Computed values

With r2SCAN meta-GGA, we obtain for intermetallic Ca₈Pd₂Au (Cm) a cell volume (22 atoms) of 692.8 Å³.